- orthorhombic ordered Cs0.5Rb0.5Te (Pmc21), (001) in-plane biaxial strain of +1%: r²SCAN lowest zone-centre optic mode frequency (negative when imaginary) 25.74 cm^-1
- tetragonal AgYLa (I4mm): r²SCAN Ag 4d electron count per atom (filled states) 9.7, centre of gravity of the occupied Ag 4d states with respect to the Fermi energy -5.11 eV
- orthorhombic SnNa2HBr5 (Cmc21), 119Sn Mössbauer parameters: r²SCAN+rVV10 Sn isomer shift δ (vs. CaSnO3 or SnO2) 4.18 mm/s, Sn quadrupole splitting 0.69 mm/s, EFG Vzz (Sn) -8.28 ×10²¹ V/m², ηQ(Sn) 0.01
- trigonal NiLiO6I (P312): PBEsol elastic stiffness constant C33 73.15 GPa, elastic stiffness constant C44 10.64 GPa, νH 0.297